Simulation summary

We ran r2SCAN meta-GGA on Mg2CrV3S8 (R-3m) and found that its Vzz(Mg) is 0.23 ×10²¹ V/m², its Mg quadrupolar asymmetry parameter ηQ is 0.00, its absolute value of eQV_zz/h at the magnesium nucleus is 1.08 MHz, its position of the highest-frequency peak in the magnesium NQR spectrum is 0.325 MHz, its Vzz(Cr) is -1.25 ×10²¹ V/m² and its Cr quadrupolar asymmetry parameter ηQ is 0.00. We ran LDA+U on MnPtBr6 (R-3) and found that its magnetic moment is 0.0 μB per atom. We ran CHGNet 0.3.0 (machine-learned potential) on ZrNi2P2 (I4/mmm) (+1% biaxial strain in the (100) plane) and found that its lowest Γ-point phonon frequency excluding acoustic modes (imaginary reported as negative) is 46.22 1/cm. We ran r2SCAN meta-GGA on AcUN3 (Pm-3m) and found that its formation enthalpy is -1.6 eV/atom. We ran HSE06 hybrid DFT on BaGaIrO6 (P312) and found that its theoretical minimum vertical gap between the valence and conduction bands is 1.52 eV. When CaY2Te3 (Immm) is calculated with r2SCAN+rVV10, the density of states at the Fermi energy is 0.43 per eV per atom. When half-Heusler TiCoAs is calculated with r2SCAN meta-GGA, the highest linear electro-optical (Pockels) coefficient is 1.31 pm/V, the (n³r)_max is 96.8 pm/V, the maximum electro-optic figure of merit n³r/ε (ε along the field) is 3.44 pm/V and the refractive index is 4.201. When the (11-1) surface of Ba3S4I2 (C2/c) (terminated by I over Ba, from the bulk band edges) is calculated with HSE06 hybrid DFT, the E_vac − E_VBM is 5.4 eV. We ran r2SCAN+rVV10 on ZrFe4Au (F-43m) ((001) in-plane biaxial strain of -1%) and found that its theoretical band gap Eg is 0.0 eV. We ran r2SCAN+rVV10 on In(HF2)F2 (C2/c) and found that its dNN(H–F) is 1.14 Å and its dNN(In–F) is 2.07 Å. We ran r2SCAN meta-GGA on the (110) surface of Sr2ZnPAs (Cmc2_1) (film 8.2 angstroms in thickness) and found that its E_vac − E_VBM is 3.0 eV. We ran r2SCAN+rVV10 on the (11-20) surface of SrTa4O11 (P6_322) (remark: about 1.1 eV less on a face of like energy) and found that its surface electron affinity χ from a semilocal functional is 4.06 eV and its surface semilocal ionization energy is 8.13 eV. We ran r2SCAN meta-GGA on LuScMn4C4 (F222) ((001) in-plane biaxial strain of +3.6%) and found that its lattice parameter a is 6.426 Å, its lattice parameter b is 8.383 Å, its c is 8.310 Å, its ρ is 7.237 g/cm^3, its mean nearest-neighbour distance is 2.017 Å and its shortest center-to-vertex distance in the C coordination polyhedron is 1.892 Å. When amorphous 15.6La2O3–84.4TeO2 (mol%) is calculated with r2SCAN+rVV10 (remark: a learned potential made the glass; this method failed its lab check; its conductivities tend to be low), the harmonic (Allen-Feldman) thermal conductivity at 100 K is 0.296 W/(m·K), the harmonic (Allen-Feldman) thermal conductivity at 150 K is 0.370 W/(m·K), the harmonic (Allen-Feldman) thermal conductivity at 200 K is 0.419 W/(m·K), the harmonic (Allen-Feldman) thermal conductivity at 250 K is 0.454 W/(m·K), the harmonic (Allen-Feldman) thermal conductivity at 400 K is 0.510 W/(m·K) and the harmonic (Allen-Feldman) thermal conductivity at 500 K is 0.527 W/(m·K). We ran r2SCAN meta-GGA on K3AuS2 (R-3c) and found that its static εr is 6. When TaNbMn2Ni4 (P4/nmm) (2/2 SL) is calculated with GGA-PBEsol, the formation enthalpy is -0.2 eV/atom.